DFT results

* Mg2ZnF6 in Pnnm: DFT (r2SCAN) rms displacement at 298 K (F, a) 0.103 Å, rms displacement at 298 K (F, b) 0.090 Å, rms displacement at 298 K (F, c) 0.096 Å
* Cu2ZnSnS4 in P-42m: DFT (r2SCAN) rms displacement at 298 K (S, c) 0.092 Å, rms displacement at 298 K (S, perpendicular to c) 0.094 Å